Computed values

According to HSE06 + spin-orbit coupling, Li2CdSn in F-43m has a undoped Seebeck coefficient with scattering by density of states (300 K) of 51 μV/K, a undoped Seebeck coefficient with scattering by density of states (600 K) of 76 μV/K and a undoped Seebeck coefficient with scattering by density of states (900 K) of 81 μV/K. According to r²SCAN+rVV10, NiGa2S4 in P-3m1, No. 164 has a largest spin moment within a sphere of 1.41 μB. At the r²SCAN level, CaAg2Ga in Pnma, No. 62 shows a mean Bader basin volume (Ca) of 14.5 Å³, a mean Bader basin volume (Ag) of 24.6 Å³ and a mean Bader basin volume (Ga) of 19.3 Å³. According to r²SCAN+rVV10, Cs4SnGe3Cl12 in Im-3m has a formation energy of -1.61 eV per atom. At the BEEF-vdW level, BaNiSnGe2 in I4mm, No. 107 shows a density of states within about 0.2 eV of the Fermi level of 0.403 states/eV per atom. At the r²SCAN level, the (001) facet of RbV4O10 in Cmcm, No. 63 (remark: on (001), next to O and V) shows a barrier to splitting gaseous H2 in r2SCAN of 1.71 eV, an energy of H2's fragments side by side in r2SCAN of 1.08 eV and a transition-state energy for splitting H2 in r2SCAN of 1.71 eV. At the MVS level, MgV2O6 in C2/m, No. 12 shows a calculated smallest direct gap of 3.211 eV. According to r²SCAN shifted to the HSE06 gap, Al10Si2O19 in Pm, No. 6 has a refractive index at long wavelengths of 1.60, an electronic permittivity of 2.56, a refractive index at 589 nm of 1.61, a birefringence at long wavelengths of 0.014, a birefringence at 589 nm of 0.014 and a Abbe number of 77. According to r²SCAN, Sc2Ir5Ge in Pbam has a unscreened plasma energy of free electrons of 2.84 eV, a least unscreened plasma energy over polarisations of 2.24 eV, a lowest plasmon of 13.53 eV, a sunlight absorbed by an opaque piece of 43 %, a daylight through a 10 nm film of 16 % and a width of hyperbolic range of 0.00 eV. At the r²SCAN level, Na2TlIn6 in R-3m shows a volume of 26.8 Å³ per atom. At the r²SCAN+rVV10 level, the (010) facet of CuInTeS in Cc, No. 9 (terminated by Cu over S) shows an outer atoms move out from slab middle (Cu) of -0.78 Å. According to HSE06, ordered Sc0.5In0.25Ga0.25N in P2/m, No. 10 (+0.8% biaxial strain in the (001) plane) has a calculated band gap of 2.71 eV. According to r²SCAN+U+rVV10, BaFeBr4 in I4122, No. 98 has a formation energy of -1.61 eV per atom. According to r²SCAN+rVV10 with HSE06 band edges, an I41/a SrZnF4 (001)/P4/nmm Ba2OTe (001) junction has a valence offset (film less substrate) of -5.36 eV and a conduction offset (film less substrate) of -0.119 eV. According to r²SCAN, GdIn3 in Pm-3m, No. 221 has a formation energy of -0.52 eV per atom. At the r²SCAN level, cubic Dy2O3 (remark: 4f levels left out) shows an energy above hull of 0.0 meV/atom and a density of 8.33 g/cm³. In the lab, it shows a density of 8120 kg/m³ (cubic). At the PBEsol level, ordered LiSe0.75S0.25 in P3m1, No. 156 shows a volume of 18.0 Å³ per atom. According to HSE06, H at an interstitial site (H_i) in 10H-SiC in P3m1, No. 156 has a transition level above valence band (+1/-1) of 1.85 eV and a transition level below conduction band (+1/-1) of 1.05 eV. At the r²SCAN level, the (100) surface of SrMg4Ga in Cmcm (ending in SrMg4Ga over SrMg4Ga) shows a surface energy of 0.78 J/m². At the HSE06 level, the (01-12) facet of ordered Ga0.5Al0.5F3 in R-3, No. 148 (terminated by F over 2 F, from the bulk band edges) shows a surface ionization energy of 13.37 eV. According to r²SCAN+rVV10, Ba5PbI4 in I4/m has an interband ε2 (0.5 eV) of 9.2, an interband ε2 (0.75 eV) of 3.0, an interband ε2 (1 eV) of 2.5, an interband ε2 (1.25 eV) of 4.9, an interband ε2 (1.5 eV) of 5.8 and an interband ε2 (2 eV) of 4.9. At the r²SCAN+rVV10 level, CoAsO4 in C2/m, No. 12 shows a volume of 10.2 Å³ per atom. At the r²SCAN+rVV10 level, In2VTe4 in P-3m1 shows a formation energy of -0.49 eV per atom. At the PBEsol level, GaAsSSe3 in P1, No. 1 shows a lowest optical phonon at the zone centre (negative if imaginary) of 40.85 cm⁻¹.